{"formula": "CeTi2Si2Sb", "sg": "P4mm", "xc": "PBE", "remark": "another spin order may be lower", "total magnetic moment [μB per formula unit]": 0.83}
{"formula": "PtNi3", "sg": "Pmmm", "xc": "PBEsol", "total magnetic moment [μB per formula unit]": 2.32}
{"formula": "TlCuO", "sg": "I-4m2", "xc": "r2SCAN+rVV10", "total magnetic moment [μB per formula unit]": 0.00}
{"formula": "LiGa2AsS2", "sg": "I-4m2", "xc": "r2SCAN+rVV10", "total magnetic moment [μB per formula unit]": 0.00}
{"formula": "RbGd2F7", "sg": "Cmmm", "xc": "r²SCAN", "total magnetic moment [μB per formula unit]": 0.00}
{"formula": "potassium ferrite", "sg": "C2", "xc": "r2SCAN+U", "total magnetic moment [μB per formula unit]": 0.00}
{"formula": "Rb3CrS4", "sg": "I-43m", "xc": "r²SCAN", "remark": "another spin order may be lower", "total magnetic moment [μB per formula unit]": 1.00}
{"formula": "MnTe2", "sg": "P63/mmc", "xc": "revPBE", "remark": "another spin order may be lower", "total magnetic moment [μB per formula unit]": 3.01}